| Compound | Space group | Theory | ΔE_mix vs. Fm-3m BaS and Fm-3m BaTe [meV atom⁻¹] |
|---|---|---|---|
| cubic Ba4TeS3 | #221 | PBE | 70.45 |